Simulation summary

romarchite (tin monoxide), substitutional K on the Sn site paired with substitutional N on the O site by HSE06 (remark: shallow levels aren't counted) → only thermodynamically stable charge state -2 e